{"formula": "Pd8Cu3", "sg": "C2/m", "xc": "SevenNet-0 (machine-learned potential)", "remark": "without LO-TO splitting", "maximum zone-center phonon frequency (no LO-TO splitting) [cm⁻¹]": 186}
{"formula": "V2Ru3Rh3", "sg": "Pmmm", "xc": "r²SCAN", "magnetic moment on the vanadium atom [μ_B]": -0.07}
{"formula": "AgIn2SbO6", "sg": "R3", "xc": "r²SCAN", "maximum polar-mode LO frequency ω_LO [cm⁻¹]": 663}
{"formula": "Na3FeS3", "sg": "P21/c", "case": "at 300 K", "xc": "r²SCAN", "cubic force at classical thermal amplitudes (% of harmonic)": 23, "4ph percentage of the scattering rate of heat-carrying modes": 19, "percent of lattice heat conduction due to interband phonon tunneling": 34}
{"formula": "Na3Y(CO3)3", "sg": "Ama2", "xc": "r²SCAN", "remark": "signs depend on the cell's orientation", "electronic part of the linear electro-optic coefficient r33 [pm/V]": -0.87, "electronic part of the linear electro-optic coefficient r13 [pm/V]": 0.60, "electronic part of the linear electro-optic coefficient r51 [pm/V]": 0.64, "electronic part of the linear electro-optic coefficient r42 [pm/V]": 0.17, "electronic part of the linear electro-optic coefficient r23 [pm/V]": 0.16}
{"formula": "Tl2ZnSnCl6", "sg": "P1", "xc": "r2SCAN+rVV10", "theoretical smallest direct gap [eV]": 3.34, "theoretical E_g (with SOC) [eV]": 3.14}
{"formula": "HfZrTiNi4As4", "sg": "Pm", "xc": "r²SCAN", "nearest-neighbour bond length d(Ni–As) [Å]": 2.33, "nearest-neighbour bond length d(Zr–As) [Å]": 2.60, "nearest-neighbour bond length d(Ti–As) [Å]": 2.66, "nearest-neighbour bond length d(Hf–As) [Å]": 2.69}
{"formula": "La3IrPt2", "sg": "C2/m", "case": "silver substitutional on platinum (Ag_Pt) (site 2 of 2), 1 in 12", "xc": "r2SCAN+SOC", "electronic DOS in a window of about ±0.4 eV centered on the Fermi energy [states/eV per atom]": 0.584}
{"formula": "MnPS3(001) (C2/m) with a TiW(100) (Fd-3m) [bcc (100)] overlayer", "xc": "r2SCAN+rVV10 with HSE06 band edges", "remark": "this method failed a lab check: a barrier's change between two metals on one substrate", "Schottky barrier to the conduction band [eV]": 1.13, "Schottky barrier to the valence band [eV]": 1.86}
{"formula": "Ac3Mg2TaO9", "sg": "P-3m1", "xc": "r2SCAN + spin-orbit coupling", "r2SCAN band gap with spin-orbit coupling [eV]": 3.86}
{"formula": "Cu2HgSnS2Te2", "sg": "Fmm2", "case": "zinc substitutional on mercury (Zn_Hg), 1 in 4", "xc": "r2SCAN+SOC", "remark": "doubtful: it includes the strain energy of another functional's geometry", "substitution energy [eV]": -0.87}
{"formula": "Na2ThAs2", "sg": "P-3m1", "xc": "LC-ωPBE", "bulk modulus B [GPa]": 52}